Simulation summary

C$_{20}$H$_{12}$FeN$_8$Pd (P$\bar{1}$, #2) by r²SCAN+rVV10 => incompressibility 25 GPa
As3 Te2 (R$\bar{3}$m, #166) by r²SCAN+rVV10 => incompressibility 35 GPa